InAlAs2 (R3m, No. 160) by DFT-HSE06 -> lattice thermal conductivity along the most conductive direction at room temperature from the Boltzmann transport equation with HSE06 28.70 W/m·K
Na2CrF4 (P21/c), at 300 K by r2SCAN+U -> median phonon MFP for thermal transport 5.4 nm, median group velocity of heat-carrying phonons 2.5 km s⁻¹, median relaxation time of heat-carrying phonons 1.9 ps
Ti6C5 (C2/m, No. 12) by DFT-r2SCAN (remark: without LO-TO splitting) -> maximum zone-center phonon frequency (no LO-TO splitting) 725 cm⁻¹
Cu5O4(AsO4)2 (P-1, No. 2) by DFT-r2SCAN -> hole effective mass at 2° from the b axis 3.1 m_0, effective hole mass 11° away from the [10−1] direction 20 m_0, effective hole mass 22° away from the [111] direction 39 m_0
Tl4VCl7 (C2/m, No. 12) by DFT-HSE06 -> magnitude of the largest V magnetic moment within atomic spheres 1.75 μ_B
La2FePd3As4 (P-4m2) by DFT-r2SCAN -> ⟨V_Bader⟩(La) 21.8 Å3, ⟨V_Bader⟩(Fe) 14.2 Å3, ⟨V_Bader⟩(Pd) 18.8 Å3, ⟨V_Bader⟩(As) 20.1 Å3
YScPTe (R3m) by DFT-r2SCAN -> elastic stiffness constant C11 142 GPa, elastic stiffness constant C12 44.5 GPa, elastic stiffness constant C13 47.1 GPa, elastic stiffness constant C33 158 GPa, elastic stiffness constant C44 60.0 GPa, elastic stiffness constant C14 -4.4 GPa
CsNaTcCl6 (P-31c) by r2SCAN+rVV10 -> Na quadrupolar coupling constant CQ (absolute value) 0.974 MHz, highest-frequency Na NQR line 0.487 MHz, zz component of the Tc electric-field-gradient tensor in its principal axis system -0.28 ×10²¹ V/m², Tc quadrupolar asymmetry parameter ηQ 0.01, Tc quadrupolar coupling constant CQ (absolute value) 0.869 MHz, highest-frequency Tc NQR line 0.145 MHz
RbNbSe3 (Cmc21) by r2SCAN+rVV10 -> bulk resistivity times mean free path along the axis where the product is largest 607 ×10⁻¹⁶ Ω m²
Ag2HgGeO4(100) surface (Fmm2, No. 42) by DFT-r2SCAN -> surface ionization potential 6.2 eV
Sr2AgAu (Pmc21, No. 26) by DFT-r2SCAN -> DOS at EF with SOC 0.49 per eV per atom
Li2CdGeSe2Te2 (Fmm2, No. 42), +2% biaxial strain in the (010) plane, other dimensions held by DFT (LDA) -> calculated band gap Eg 0.4 eV
C24H20Br2N2O4 (P-1) by r2SCAN+rVV10 -> calculated band gap Eg 4.1 eV
AlTaO4 (C2/m), electrons by r2SCAN+SOC -> Seebeck coefficient at room temperature and a carrier concentration of 1e+18 cm⁻³ -623 μV K⁻¹, Seebeck coefficient at room temperature and a carrier concentration of 1e+19 cm⁻³ -426 μV K⁻¹, Seebeck coefficient at room temperature and a carrier concentration of 1e+20 cm⁻³ -233 μV K⁻¹, Seebeck coefficient at room temperature and a carrier concentration of 1e+21 cm⁻³ -68 μV K⁻¹
lead iodide/GeBi2Te4 bilayer by r2SCAN+rVV10 -> Eb 10.59 meV Å⁻², d_interlayer 3.761 angstrom
Hf4TaN4 (I4/m, No. 87) by DFT-r2SCAN -> unscreened intraband plasma energy 3.70 eV, smallest principal Drude plasma energy ħω_p 2.89 eV, energy of the lowest-lying plasmon 19.46 eV, plasmonic figure of merit −ε′/ε″ at 633 nm 0.13, solar absorptance of an opaque sample 40 %, T_vis of a 10 nm film 24 %
Rb5Pu3O12 (P-62m) by r2SCAN+U -> formation enthalpy -2.4 eV/atom
CaLaAu2Pb2 (P-3m1, No. 164) by DFT-PBEsol -> D(E) averaged from about 0.2 eV below to about 0.2 eV above EF 0.401 states/eV per atom, Hill shear modulus 32.40 GPa, isotropic Young's modulus in the Voigt–Reuss–Hill (VRH) scheme 82.96 GPa, elastic constant C11 138.4 GPa, elastic constant C12 64.46 GPa, elastic constant C13 36.63 GPa
ZrNi2Ga4 (Pnma, No. 62) by DFT-r2SCAN -> formation enthalpy -0.5 eV/atom
Zr4CN (Cmmm) by DFT-HSE06 -> average volume per atom 16 Å³ per atom
AgCrO4 (Pnma, No. 62) by r2SCAN+U -> net spin moment 0.0 μB/atom
FeRhCu2 (I-4m2) by DFT-r2SCAN -> distance between the nearest iron and copper atoms 2.58 angstrom, distance between the nearest iron and rhodium atoms 2.58 angstrom, distance between the nearest rhodium and copper atoms 2.58 angstrom
Ba5In2Al2IrO13Cl (P63/mmc, No. 194) by DFT-HSE06 -> magnitude of the largest Ir magnetic moment within atomic spheres 0.91 μ_B, magnitude of the largest O magnetic moment within atomic spheres 0.10 μ_B
P63/mmc molybdenum disulfide (0001)/I4/mmm Ba2ZrS4(110) junction by r2SCAN+rVV10 -> interfacial work of separation 0.219 J/m2, closest atomic contact across the interface 3.01 angstrom, interfacial dipole 0.182 eV